Task: estimate the r²SCAN+U result for SrNpTiO6 [P-31c].
Answer: calculated min. direct gap 2.62 eV and calculated E_g (with SOC) 2.30 eV

Task: estimate the HISS result for WZ gallium(III) arsenide.
Answer: lowest zone-center optical phonon frequency (negative if imaginary) 66.24 cm-1